{"formula": "Si5O4N4", "sg": "Pmn21", "xc": "r2SCAN", "magnetic moment per formula unit [μB]": 0.00}
{"formula": "IrNiGe2", "sg": "P21/c", "xc": "r2SCAN", "magnetic moment per formula unit [μB]": 0.00}
{"formula": "K4Pd(PO4)2", "sg": "P-1", "xc": "r2SCAN+rVV10", "magnetic moment [μB per formula unit]": 0.00}
{"formula": "ErCuPb", "sg": "P63mc", "xc": "HISS", "remark": "other calculations of this phase find no net moment", "total spin moment [μB per formula unit]": 3.03}
{"formula": "CoCrF2Cl2", "sg": "Cmmm", "xc": "PBE", "remark": "another spin order may be lower", "total magnetic moment per formula unit [μB]": 1.00}
{"formula": "C2H9N5Cl2", "sg": "P21/c", "xc": "r2SCAN+rVV10", "magnetic moment [μB per formula unit]": 0.00}
{"formula": "Mn3PSe8", "sg": "R-3m", "xc": "r2SCAN+rVV10", "net moment [μB/formula unit]": 0.00}
{"formula": "double perovskite Ba2MnMoO6", "sg": "Fm-3m", "xc": "r2SCAN", "total spin moment [μB/formula unit]": 0.00}
{"formula": "PbTlAg2Th2", "sg": "P3m1", "xc": "r2SCAN", "magnetic moment [μB per formula unit]": 0.00}
{"formula": "CeVO4", "sg": "I41/amd", "xc": "HSE06", "magnetic moment per formula unit [μB]": 1.00}
{"formula": "Pd2CoFe2Mn", "sg": "P2/m", "xc": "PBE", "remark": "another spin order may be lower", "magnetic moment [μB/formula unit]": 11.87}
{"formula": "NaSrSb", "sg": "Pnma", "xc": "r2SCAN+rVV10", "magnetic moment per formula unit [μB]": 0.00}